Simulation summary

According to r2SCAN+rVV10 with HSE06 band edges, orthorhombic calcium metaborate (001) covered by cubic copper(I) iodide (110) has a valence band offset ΔEv (positive if lower in the substrate) of 2.66 eV and a conduction band offset ΔEc (positive if lower in the substrate) of -2.00 eV.
According to PBEsol, In3Ga3N2As4 (P3m1) has a frequency of the lowest Γ-point optical mode (negative values denote imaginary frequencies) of 31.00 1/cm.
According to r2SCAN, intrinsic part, bands filled at 300 K, tantalum beryllium aluminum carbide (Ta₃Be₂AlC) (Fd-3m, #227) has an intrinsic spin Hall conductivity calculated with r²SCAN of -1559 ħ/e S/cm and a r2SCAN spin Hall conductivity with spin polarization parallel to the spin current of 0 ħ/e S/cm.
According to r2SCAN, magnesium rhodium oxide (Mg₃RhO₆) (Ia-3, #206) has a net spin moment of 0.0 μB/atom.
According to r2SCAN, RbGeF₅ (P4/mmm, #123) has an energy above hull (E_hull) of 20 meV atom⁻¹, an E_coh of 4.14 eV per atom and a density of 3.58 g cm⁻³.
According to r2SCAN, the (110) surface of HfRh (Pm-3m) has a WF of 4.0 eV.
At the r2SCAN+rVV10 shifted to the HSE06 gap level, calcium silver tin selenide (CaAg₂SnSe₄) (I222, #23) shows a refractive index n along [100] at λ = 589 nm of 3.21, an index of refraction for b-polarized light (589 nm) of 2.80 and a RI at 589 nm (along c) of 3.46.
At the r2SCAN level, Sc₆AsS₅ (C2/m, #12) shows a Sc 3d contribution to N(EF) in states per eV per Sc atom of 0.86, an As 4s contribution to N(EF) in states per eV per As atom of 0.004, an As 4p contribution to N(EF) in states per eV per As atom of 0.099 and a S 3p contribution to N(EF) in states per eV per S atom of 0.063.
At the PET-OMAD-S (machine-learned potential) level, PdAuAgCu (P4mm) shows a frequency of the lowest Γ-point optical mode (negative values denote imaginary frequencies) of 83.14 1/cm.
At the r2SCAN+rVV10 level, Li2SmHoTe4 (P2/m) (remark: 4f levels left out) shows an energy above hull (E_hull) of 2 meV atom⁻¹, a density of 6.08 g cm⁻³ and a formation energy with SOC of -1.509 eV per atom.
According to HSE06, BaSrCa₂P₂O (I4mm, #107) (uniaxial strain ε = +0.5% along [001]) has a frequency of the lowest Γ-point optical mode (negative values denote imaginary frequencies) of 82.20 1/cm.
According to r2SCAN+D4, Si8Sb6As8Te9 (P312) has a density of 5.00 g cm⁻³ and an energy relative to the most stable decomposition products of 16 meV atom⁻¹.
At the r2SCAN level, intermetallic ZrRuAl₃ (Pm-3m, #221) shows a density of states at the Fermi level of 0.39 per eV per atom.
At the r2SCANh level, NaBi₇Sc₈(BO₃)₁₆ (R-3, #148) shows a theoretical bandgap energy of 0.0 eV.
According to SOGGA11, Hg₅Se₄Te (R3m, #160) (-3% equibiaxial strain in (0001)) has a V/N of 32 Å³ per atom.
At the r2SCAN+rVV10 level, C₁₀H₂₂Cl₂CuN₂ (C2, #5) shows a hole effective mass along b of 5.4 m0.
According to r2SCAN, strontium iridium zinc germanide (Sr₂Ir₃ZnGe₄) (P-4m2, #115) has a shear modulus G of 29.2 GPa, a Young modulus of 80.8 GPa, a ν of 0.38, a density of 9.61 g cm⁻³, a bulk modulus −V(∂P/∂V) of 116 GPa and a universal anisotropic index of 0.61.
According to r2SCAN+rVV10, C2 Ni5Ge3(100) on R-3m KDyS2(0001) has a smallest cross-interface atomic separation of 3.13 angstrom and a potential step due to the interface dipole of 2.76 eV.
According to r2SCAN+rVV10 shifted to the HSE06 gap, C₁₀H₁₄LiN₅O₃ (P-1, #2) has a long-wavelength limit of the optical refractive index n∞ of 1.61, an optical permittivity ε_opt of 2.59, an optical constant n at 589 nm of 1.63, a birefringence Δn at long wavelengths of 0.228, an optical birefringence at 589 nm of 0.248 and an Abbe's number of 37.
In experiments on ZrGeO4 (I41/a), the bulk modulus is 238 GPa. At the HSEsol level, ZrGeO4 (I41/a) shows a bulk elastic modulus of 246 GPa.
According to HSE06, potassium copper bromide (K₂Cu₂Br₅) (Ima2, #46) has a maximum absolute local magnetic moment on Cu (atomic-sphere integration) of 0.39 μ_B.
According to r2SCAN, Ga on 4H-SiC(0001) has a specific interfacial energy of 1.42 J/m2.
At the HSE06 level, Zn_Mn in Mn₂VPO₇ (Cm, #8) (1-in-8 replacement) shows a theoretical maximum gap around the Fermi energy of 2.057 eV, a theoretical HOMO-LUMO energy gap ΔEHL of 2.057 eV, a total spin magnetic moment of the cell of 35 μ_B and a maximum local spin moment of 4.545 μ_B.
At the r2SCAN level, NaBaAgH4 (P3m1) shows a 5p orbital population per Ba atom (occupied states) of 6.0, a VBM-referenced center of mass of the occupied Ba 5p partial DOS of -12.74 eV, a 4d orbital population per Ag atom (occupied states) of 9.8, a VBM-referenced center of mass of the occupied Ag 4d partial DOS of -3.69 eV, a 1s orbital population per H atom (occupied states) of 1.5 and a VBM-referenced center of mass of the occupied H 1s partial DOS of -2.56 eV.